1. NaMg(CO3)2 (R-3): r2SCAN meta-GGA nearest-neighbour bond length d(C–O) 1.28 Å, nearest-neighbour bond length d(Mg–O) 2.08 Å, nearest-neighbour bond length d(Na–O) 2.40 Å
2. gallium trifluoride (GaF3) (Pnma): r2SCAN meta-GGA nearest-neighbour bond length d(Ga–F) 1.89 Å